Y2Rh3Ge5 (space group Ibam)
functional: r2SCAN
E above hull: 0.0 meV per atom
atomization energy per atom: 5.23 eV per atom
Fermi-level density of states: 0.46 per eV per atom
unrenormalised electronic heat capacity coefficient: 10.8 mJ/(mol K²)
crystallographic density D_x: 7.96 g/cm^3

TiCo2Pt (space group P4/mmm)
functional: PBEsol+DMFT
electronic specific heat coefficient: 15.664 mJ/(mol K²)

BiAlAsO6 (space group P-31c)
functional: r2SCAN
E above hull: 74 meV per atom
atomization energy per atom: 4.67 eV per atom
Fermi-level density of states: 0.22 per eV per atom
unrenormalised electronic heat capacity coefficient: 4.59 mJ/(mol K²)
crystallographic density D_x: 6.81 g/cm^3
formation energy E_f calculated with spin–orbit coupling (SOC): -1.741 eV per atom

HfBeSi (space group P63/mmc)
functional: r2SCAN
phonon contribution to the entropy (T = 50 K): 3.9 J/(mol K)
phonon contribution to the entropy (T = 100 K): 15.9 J/(mol K)
phonon contribution to the entropy (T = 200 K): 41.1 J/(mol K)
phonon contribution to the entropy (T = 298 K): 62.1 J/(mol K)
phonon contribution to the entropy (T = 600 K): 107.1 J/(mol K)
phonon contribution to the entropy (T = 1000 K): 143.4 J/(mol K)